Formula; Symmetry; Method; Result
Ni12IrCu3; P4/mmm; r²SCAN; "E_above_hull 42 meV per atom; atomization energy per atom 4.63 eV per atom; electronic DOS g(EF) 0.79 per eV per atom; band value of the electronic specific heat coefficient 29.8 mJ/(mol K²); ρ_calc 10.32 g cm⁻³; formation energy E_f calculated with spin–orbit coupling (SOC) 0.037 eV per atom"
ordered SrTe0.75Se0.25; P2/c; r2SCAN+rVV10; "heat capacity Cv at 50 K 25.8 J/(mol K); heat capacity Cv at 100 K 41.2 J/(mol K); heat capacity Cv at 200 K 47.4 J/(mol K); heat capacity Cv at 298 K 48.8 J/(mol K); heat capacity Cv at 600 K 49.6 J/(mol K); heat capacity Cv at 1000 K 49.8 J/(mol K)"